DFT results

| Compound | Symmetry | System | Method | Remark | Result |
|---|---|---|---|---|---|
| Pd2InHf | P4/mmm | - | PBEsol | - | lowest optical phonon at the zone centre (negative if imaginary) 88.30 cm⁻¹ |
| post-perovskite magnesium metagermanate | Cmcm, no. 63 | - | PBEsol | - | lowest optical phonon at the zone centre (negative if imaginary) 120.6 cm⁻¹ |
| Y$_3$Se$_2$SF$_3$ | R32, no. 155 | - | r2SCAN | - | lowest optical phonon at the zone centre (negative if imaginary) 114.0 cm⁻¹; mean electronic relative permittivity 5.699; long-wavelength refractive index (mean over directions) 2.387 |
| NbNi$_2$ | Cmcm, no. 63 | - | MACE-MPA-0 (machine-learned potential) | - | lowest optical phonon at the zone centre (negative if imaginary) 67.09 cm⁻¹ |
| Cd$_3$Hg$_2$SeTe$_4$ | R3m, no. 160 | - | r2SCAN | - | lowest optical phonon at the zone centre (negative if imaginary) 16.35 cm⁻¹; mean lattice thermal conductivity at 300 K 1.329 W/(m K); lattice thermal conductivity across the c axis at 300 K 1.478 W/(m K); mean lattice thermal conductivity at 300 K with a single isotope of each element 1.335 W/(m K) |
| NiAgIn4 | P4/mmm | - | PET-OMat-S (machine-learned potential) | - | lowest optical phonon at the zone centre (negative if imaginary) 69.18 cm⁻¹ |
| Mg$_2$CdHgS$_3$Se | Pm, no. 6 | - | PBEsol | - | lowest optical phonon at the zone centre (negative if imaginary) 27.13 cm⁻¹ |
| HgMnPd | P4/nmm, no. 129 | - | SevenNet-l3i5 (machine-learned potential) | not the ground state; doubtful: it relaxed to a cell whose proportions differ from the given one's by over 8% | lowest optical phonon at the zone centre (negative if imaginary) 44.26 cm⁻¹ |
| TaMo4 | I4/m | +3.6% biaxial strain in the (001) plane | HSE06 | - | lowest optical phonon at the zone centre (negative if imaginary) 143.8 cm⁻¹ |
| BaPtZn$_2$ | R-3m, no. 166 | - | HSE06 | - | lowest optical phonon at the zone centre (negative if imaginary) 31.65 cm⁻¹ |
| ordered ZnS$_{0.2}$Se$_{0.8}$ | I4/mmm, no. 139 | - | MACE-MPA-0 (machine-learned potential) | - | lowest optical phonon at the zone centre (negative if imaginary) -75.84 cm⁻¹ |
| terbium ruthenium boride (TbRu₂B₂) | I4/mmm, No. 139 | uniaxial ε_[110] = -1.5%, ε_⊥ = 0 | PBEsol | - | lowest optical phonon at the zone centre (negative if imaginary) 101.6 cm⁻¹ |
| V$_2$Ni | Fmmm, no. 69 | +2% equibiaxial strain in (010) | MEAM (force field) | doubtful: it relaxed to a cell whose proportions differ from the given one's by over 8% | lowest optical phonon at the zone centre (negative if imaginary) 113.1 cm⁻¹ |
| HgNi | Pm-3m, no. 221 | -2.25% equibiaxial strain in (001) | rev-vdW-DF2 | - | lowest optical phonon at the zone centre (negative if imaginary) 169.7 cm⁻¹ |
| Sb$_4$O$_2$S$_2$TeSe | Cm, no. 8 | +1% strain applied along the [010] axis | rVV10 | - | lowest optical phonon at the zone centre (negative if imaginary) 19.72 cm⁻¹ |
| Mg3Zr2 | R-3m | +3% biaxial strain in the (0001) plane | PBEsol | - | lowest optical phonon at the zone centre (negative if imaginary) 65.87 cm⁻¹ |